Simulation summary

[r²SCAN+rVV10] KAs2 (C2/m): elastic stiffness C44 = 14.7 GPa, elastic stiffness C55 = 13.1 GPa, elastic stiffness C66 = 6.4 GPa, elastic stiffness C15 = -3.4 GPa, elastic stiffness C25 = -0.7 GPa, elastic stiffness C35 = -3.6 GPa
[r²SCAN+rVV10] ZnCuAgSiTe4 (I-4), (001) surface, terminated by Cu (out of AgCu), with 2 Te beneath, from the bulk band edges: VBM depth below vacuum = 4.6 eV
[LDA] GaCo4Ti (F-43m): net magnetic moment μ = 0.0 μ_B/atom
[r2SCAN] Pt7Eu2 (P63/mmc): shortest Pt–Pt bond length = 2.69 Å, NN Eu–Pt separation = 3.10 Å